DFT results

Compound  Space group  Method  Result
LaZnB5O10  P21/c  r²SCAN shifted to the HSE06 gap  refractive index at 589 nm (at 10° from a) 1.73; refractive index at 589 nm (along b) 1.76; refractive index at 589 nm (nearly perpendicular to the ab plane) 1.77
CaCo(CO3)2  R-3  r²SCAN+U shifted to the HSE06 gap  refractive index at 589 nm (across c) 1.79; refractive index at 589 nm (along c) 1.59
C14H16AlNS2  No. 2  r²SCAN+rVV10 shifted to the HSE06 gap  refractive index at 589 nm (at 41° from a) 1.63; refractive index at 589 nm (at 48° from b) 1.94; refractive index at 589 nm (at 22° from c) 2.23
C8H20Br2N2  P21/c  r²SCAN+rVV10 shifted to the HSE06 gap  refractive index at 589 nm (along b) 1.71; refractive index at 589 nm (at 5° from a) 1.72; refractive index at 589 nm (nearly perpendicular to the ab plane) 1.72
K2FeF6  C2/m  r²SCAN+U shifted to the HSE06 gap  refractive index at 589 nm (at 17° from c) 1.60; refractive index at 589 nm (nearly perpendicular to the ac plane) 1.76; refractive index at 589 nm (at 17° from a) 1.88
Tl2PaNpO6  No. 139  r²SCAN shifted to the HSE06 gap  refractive index at 589 nm (across c) 2.31; refractive index at 589 nm (along c) 2.27
Na2Cr2SnS6  C2/m  r²SCAN shifted to the HSE06 gap  refractive index at 589 nm (perpendicular to the ab plane) 2.46; refractive index at 589 nm (along b) 2.90; refractive index at 589 nm (along a) 2.92
K2Tl3InBr6  C2/m  r²SCAN+rVV10 shifted to the HSE06 gap  refractive index at 589 nm (nearly perpendicular to the bc plane) 2.15; refractive index at 589 nm (along b) 2.16; refractive index at 589 nm (at 3° from c) 2.17
KHIBr  No. 6  r²SCAN shifted to the HSE06 gap+SOC  refractive index at 589 nm (at 31° from a) 1.62; refractive index at 589 nm (along b) 1.63; refractive index at 589 nm (at 41° from c) 1.96
CaMn3(CO3)4  No. 155  r²SCAN+U shifted to the HSE06 gap  refractive index at 589 nm (across c) 1.79; refractive index at 589 nm (along c) 1.59
Bi2Sn6Se9  Cmcm  r²SCAN+rVV10 shifted to the HSE06 gap  refractive index at 589 nm (along a) 4.55; refractive index at 589 nm (along b) 4.08; refractive index at 589 nm (along c) 4.89
AgUCl6  C2/m  r²SCAN+rVV10 shifted to the HSE06 gap  refractive index at 589 nm (along b) 2.02; refractive index at 589 nm (at 30° from c) 2.23; refractive index at 589 nm (at 50° from a) 2.29
KAu3Te2  No. 164  r²SCAN+rVV10 shifted to the HSE06 gap  refractive index at 589 nm (across c) 3.74; refractive index at 589 nm (along c) 3.29
CdZnTe2  No. 115  r²SCAN shifted to the HSE06 gap+SOC  refractive index at 589 nm (across c) 3.02; refractive index at 589 nm (along c) 3.05
Cs4(HSeO4)2(H3AsO4)(SeO4)  No. 4  r²SCAN shifted to the HSE06 gap  refractive index at 589 nm (at 27° from a) 1.60; refractive index at 589 nm (along b) 1.62; refractive index at 589 nm (at 21° from c) 1.63
Rb2HfCl4F2  No. 12  r²SCAN+rVV10 shifted to the HSE06 gap  refractive index at 589 nm (at 49° from c) 1.64; refractive index at 589 nm (at 38° from a) 1.73; refractive index at 589 nm (along b) 1.74